First-principles data

Task: estimate the G0W0@r2SCAN, before the exciton result for orthorhombic BiSb$_3$S$_6$ [Pmc2$_1$].
Answer: theoretical E$_g$ (G0W0, no excitonic correction) 1.84 eV